Computed values

With HSE06, we obtain for ZnMnSe2 in P3m1 a calculated direct band gap of 2.57 eV.

With r2SCAN+rVV10, we obtain for La4C2Se in R-3m (remark: elastically unstable) a theoretical density of 5.90 g/cm^3.

Calculations on an Au atom occupying an Al lattice site (Au_Al) in 2H-AlN (1 of 36 replaced) with PET-OMat-S (machine-learned potential) yield an energy of substitution of 7.83 eV.

With rev-vdW-DF2, we obtain for HfZrMoS6 in P312 a density of states within about 0.4 eV of the Fermi energy of 0.613 states/eV per atom, a G_VRH of 30.35 GPa, a VRH-averaged elastic modulus E of 73.56 GPa and a Hill-averaged Poisson ratio of 0.212.

Calculations on Zr2NbSnS8 in P2/m with r2SCAN+D3(BJ) yield a volume per atom of 22.0 Å3/atom.

Calculations on La4PrN5 in Immm with r²SCAN (remark: 4f levels left out) yield a distance to the convex hull of 10 meV atom⁻¹ and a theoretical density of 6.89 g/cm^3.

Calculations on ordered Pd5Se0.5S0.5 in P-1 with MS-B86bl yield a ΔHf of -0.04 eV atom⁻¹.

With r²SCAN, we obtain for Ca6Ag5Bi in Immm a bare intraband plasma frequency ħω_p of 3.60 eV, a minimum unscreened ħω_p over polarizations of 2.98 eV, a lowest plasmon energy of 10.25 eV, a −Re(ε)/Im(ε) at a wavelength of 633 nm of 0.37, a fraction of incident sunlight absorbed by an opaque specimen of 39 % and a luminous transmittance of a 10 nm thick film of 39 %.

With r²SCAN, we obtain for PtAg5Zn6 in Immm a ρλ product along the least favorable axis of 12.8 ×10⁻¹⁶ Ω m².

Calculations on TlLu7Ta8O32 in C2 with r2SCANh yield a calculated VBM–CBM gap of 4.46 eV.

Calculations on In0.46Sn0.24Zn0.2Ga0.1O1.52 glass with r2SCAN+rVV10 (remark: a learned potential made the glass; this method failed its lab check; its conductivities tend to be low) yield a thermal conductivity (Allen-Feldman, 100 K) of 0.433 W/m-K, a thermal conductivity (Allen-Feldman, 150 K) of 0.567 W/m-K, a thermal conductivity (Allen-Feldman, 200 K) of 0.661 W/m-K, a thermal conductivity (Allen-Feldman, 250 K) of 0.726 W/m-K, a thermal conductivity (Allen-Feldman, 400 K) of 0.825 W/m-K and a thermal conductivity (Allen-Feldman, 500 K) of 0.855 W/m-K.

With SG4, we obtain for NaZn2AlSe4 in I-42m an electron band mass of 0.15 m₀.

With r2SCAN + SOC, we obtain for holes in Li2O2 in C2/m a Seebeck coefficient α for a doping density of 1e+18/cm³ at 600 K of 786 μV K⁻¹, a Seebeck coefficient α for a doping density of 1e+19/cm³ at 600 K of 588 μV K⁻¹, a Seebeck coefficient α for a doping density of 1e+20/cm³ at 600 K of 392 μV K⁻¹ and a Seebeck coefficient α for a doping density of 1e+21/cm³ at 600 K of 211 μV K⁻¹.

Calculations on C4H4N2O3 in P2_1/c with r2SCAN+rVV10 yield a hole effective mass mh* at 5° to the [101] axis of 2.6 m₀ and a hole effective mass along [10−1] of 20 m₀.

Calculations on InAsO4·H2O in P-1 with r²SCAN yield a C44 of 25.7 GPa, a C55 of 23.0 GPa, a C66 of 46.9 GPa, a C14 of -1.8 GPa, a C15 of -2.7 GPa and a C16 of -7.0 GPa.

Calculations on SmBiW2O9 in Pnma with r²SCAN yield an electron effective mass along c of 0.82 m₀ and a conduction-band effective mass along b of 1.4 m₀.